1T-PtSe2: calculated and measured properties

Lattice constant c. Calculations give 5.163 Å with rVV10, 5.279 Å with r2SCAN+rVV10, 4.848 Å with GGA-PBEsol, 5.227 Å with r2SCAN+D3(BJ), 4.977 Å with rev-vdW-DF2 and 4.813 Å with PBE+D3(BJ). In the lab it is 5.072 Å (CdI2 type).

Density. Calculations give 9.15 g/cm³ with optB88-vdW, 10.25 g/cm³ with HSE06+D3, 9.498 g/cm³ with rev-vdW-DF2, 9.06 g/cm³ with r2SCAN+D4, 9.23 g/cm³ with r2SCAN+rVV10, 9.49 g/cm³ with optB86b-vdW, 9.883 g/cm³ with PBE+D3(BJ), 9.83 g/cm³ with GGA-PBEsol, 8.917 g/cm³ with rVV10, 9.325 g/cm³ with r2SCAN+D3(BJ) and 9.76 g/cm³ with vdW-DF-cx. Experiment gives 9.53 g/cm³.